{"formula": "laitakarite (Bi4Se3)", "sg": "R-3m", "xc": "vdW-DF3-opt2", "unit-cell volume (hexagonal axes, 21 atoms) [Å³]": 639.6}
{"formula": "FePdS2", "sg": "P-6m2", "xc": "DFT (LDA)", "remark": "doubtful", "unit-cell volume [Å³]": 56.75, "number of formula units Z": 1}
{"formula": "AgCu2Al4", "sg": "Cmmm", "xc": "DFT-r2SCAN", "unit-cell volume [Å³]": 212.1, "number of atoms in the cell": 14}
{"formula": "In3BN4", "sg": "P-43m", "xc": "rev-vdW-DF2", "unit-cell volume (8 atoms) [Å³]": 102.9}